DFT results

According to HSE06, acetonitrile (P21/c) has a calculated lowest direct bandgap of 8.29 eV and a bandgap calculated with spin–orbit coupling (SOC) of 8.19 eV.
At the r2SCAN+rVV10 level, K2U2PuSe6 (C2/m) shows an E_above_hull of 16 meV per atom, a cohesive energy Ec of 4.75 eV atom⁻¹, a mass per unit volume of 5.93 g/cm³ and a formation enthalpy with spin-orbit coupling of -1.668 eV atom⁻¹.
According to r²SCAN, Sr2Pd4Ga3Si (P-4m2) has a free-carrier plasma frequency of 4.53 eV, a root mean square (RMS) electron velocity on the Fermi surface of 5.82 ×10⁵ m/s, a product of resistivity and mean free path of 14.7 ×10⁻¹⁶ Ω m², a lowest plasma frequency ωp of 3.09 eV, a Drude plasma energy (maximum over directions) of 5.11 eV and a resistivity–mean free path product along the best axis of 11.7 ×10⁻¹⁶ Ω m².
According to r²SCAN, Hf4Ir2Cu3 (P-3m1) has a ρλ along the worst axis of 24.0 ×10⁻¹⁶ Ω m².
According to r²SCAN, Mg6Ag5In (Immm) has a Re(ε) at 633 nm of -26 and an imaginary part of the dielectric constant at a wavelength of 633 nm of 24.
At the r²SCAN level, ZrRuZn4 (F-43m) shows a mean atoms-in-molecules (AIM) charge on Zr of 1.59 e, a mean atoms-in-molecules (AIM) charge on Ru of -0.84 e and a mean atoms-in-molecules (AIM) charge on Zn of -0.19 e.
According to strained cells' stresses (r2SCAN), CdAlSbTe (R3m) has an input longitudinal modulus for the AMSET calculation of 77 GPa.
At the HSE06 level, Pb3O2Br2 (Pnma) shows a calculated band-gap energy of 3.17 eV.
According to r2SCAN+rVV10, BaSiSe3 (C2/m) has an electron effective mass me* along the b direction of 0.68 m₀, a me* along a of 0.84 m₀ and an effective mass of electrons along the ab-plane normal of 1.4 m₀.
At the r²SCAN level, TmAu4 (I4/m) shows a Re(ε) at 633 nm of -4.8 and an imaginary part of the dielectric constant at a wavelength of 633 nm of 23.
According to r²SCAN, NaYbP2O7 (P21/c) has a mean atoms-in-molecules (AIM) charge on Na of 0.91 e, a mean atoms-in-molecules (AIM) charge on Yb of 2.30 e, a mean atoms-in-molecules (AIM) charge on P of 3.89 e and a mean atoms-in-molecules (AIM) charge on O of -1.57 e.
At the r²SCAN level, LaY3Au2 (Pmc21) shows a R(450 nm) of 47 %, a R(550 nm) of 54 %, a R(633 nm) of 56 % and a R(650 nm) of 56 %.
At the HSE06 + spin-orbit coupling level, hole transport in CuAuSe4 (P21/m) shows a thermoelectric power (TEP) at 300 K with doping of 1e+18 per cubic centimetre of 453 μV/K, a thermoelectric power (TEP) at 300 K with doping of 1e+19 per cubic centimetre of 258 μV/K, a thermoelectric power (TEP) at 300 K with doping of 1e+20 per cubic centimetre of 92 μV/K and a thermoelectric power (TEP) at 300 K with doping of 1e+21 per cubic centimetre of 33 μV/K.
At the r²SCAN level, the (001) surface of TmBi2O4Cl (P4/mmm) (ending in half a plane of Cl over Bi) shows an outward shift δz of outer Cl atoms with respect to mid-slab of -0.34 angstrom.
At the r2SCAN+rVV10 level, a KNbO3 (010)/GdGaO3 (001) stack shows an interface separation energy of 2.68 J/m2, a minimum interfacial distance of 1.97 angstrom and an interface dipole (ID) of 0.06 eV.
At the r2SCAN+U+rVV10 level, KLiCoCl4 (P21/m) shows a net magnetic moment μ of 0.00 μB per atom.
According to HSE06, the (101) facet of Cu2ZnBr4 (I-42m) (14.9 Å thick film) has a calculated band-gap energy of 3.13 eV.
At the r²SCAN level, La2Cu2O2SeS (P4mm) (remark: signs depend on the cell's orientation) shows an electro-optic coefficient r51 of 1.64 pm/V, an electro-optic coefficient r33 of 0.73 pm/V and an electro-optic coefficient r13 of 0.05 pm/V.
According to r²SCAN, the (0001) surface of SrIr2P2 (P3221) (ending in P over SrIr, from the bulk band edges) has a surface electron affinity χ of 3.29 eV.
According to r²SCAN, Li7PaO6 (P1) has a volume per atom of 10.1 Å3/atom.
At the r²SCAN level, the (010) facet of silicon nitride (Pmn21) shows a surface energy per unit area of 2.38 J/m2. Measurements on Si3N4 (phase not stated) find a mean surface energy of 1.8 J/m² (powder, clean, not oxidised).
According to r²SCAN, the (001) facet of Ti2RuAu2 (I4/mmm) has a surface energy per unit area of 1.61 J/m2.
At the PBEsol on HSE06 bands + spin-orbit coupling level, SrMgSe2 (R-3m) (+0.5% (0001) biaxial strain) shows an electron mobility averaged over all directions at 300 K of 153.2 cm²/Vs, a 300 K electron mobility averaged within the strain plane of 152.9 cm²/Vs, an electron mobility perpendicular to the strained plane at 300 K of 153.8 cm²/Vs, a p-type carrier mobility at 300 K (orientational average) of 41.73 cm²/Vs, a mean in-plane hole mobility at 300 K (plane of strain) of 28.37 cm²/Vs and a μp normal to the strained plane at 300 K of 68.46 cm²/Vs.
At the PBEsol level, TiRhPtAu (Pmmm) shows a calculated band-gap energy of 0.00 eV.